Computed values

With DFT (r2SCAN), we obtain for CdSiSb<sub>2</sub> (space group I-42d) a band gap energy E<sub>g</sub> (r2SCAN+rVV10, 300 K) of 0.51 eV.